Simulation summary

Crystal & Symmetry & Method & Shear modulus of elasticity [GPa] & Elastic modulus (E) [GPa] & Transverse contraction ratio & ρ [g/cm3] & Incompressibility K [GPa] & Elastic anisotropy index Aᵁ \\
\hline
cubic Ta$_4$Fe$_7$Ge$_6$ & Im$\bar{3}$m & DFT-r2SCAN & 91.4 & 232 & 0.27 & 11 & 169 & 0.08 \\